DFT results

| Formula | Symmetry | Theory | Result |
|---|---|---|---|
| scandium trichloride (ScCl₃) | R3̄ | r2SCAN meta-GGA | cell volume V (hexagonal axes, Z = 6) 661.9 Å³ |
| KLa5V2O13 | C2/m | r2SCAN meta-GGA | cell volume (84 atoms) 1331 Å³ |
| Mg₃Ni₂Rh | P4/mmm | GGA-PBEsol | conventional cell volume (Z = 1) 83.87 Å³; volume per atom 13.98 Å³ |
| LiNbS₃ | P4mm | GGA-PBEsol | cell volume 120.5 Å³; number of atoms in the cell 5 |
| In₂LiRu | Fm3̄m | GGA-PBEsol | unit cell volume 265.4 Å³; number of atoms in the cell 16 |
| Sc2AlO | P63/mmc | HSE12s | unit cell volume (Z = 2) 124.2 Å³ |
| HfPd₁₀Ta | C2/m | GGA-PBEsol | volume of the unit cell 361.0 Å³; number of atoms in the cell 24 |
| TaSeS | P-6m2 | rev-vdW-DF2 | cell volume (Z = 4) 252.0 Å³ |
| GaO₃Sc | C2/m | PBE0 | cell volume (20 atoms) 235.6 Å³ |
| BaSrGa6AlIn | Imm2 | GGA-PBEsol | volume of the unit cell 902.5 Å³; number of formula units Z 4; volume per atom 22.56 Å³ |
| BaRb₂Se₄Sn₂ | C2/m | SevenNet-l3i5 (machine-learned potential) | unit-cell volume (18 atoms) 665.7 Å³ |
| 1T-moly disulfide | - | HSE06+D3(BJ) | cell volume 49.19 Å³; number of formula units Z 1; volume per atom 16.40 Å³ |